compound, space group, method, result
ZnAgBaSb2, #119, r²SCAN+rVV10, volume of the conventional unit cell 270.6 Å³; number of formula units Z 2
GaCuO2, #160, rev-vdW-DF2, "volume of the conventional unit cell (hexagonal axes, 12 atoms) 146.6 Å³; volume per atom 12.22 Å³"
Rh3Ce2Si5, #72, DFT-r2SCAN, volume of the conventional unit cell 676.4 Å³; number of atoms in the cell 40
Co3PaB2, #191, DFT-PBEsol, volume of the conventional unit cell (Z = 1) 63.66 Å³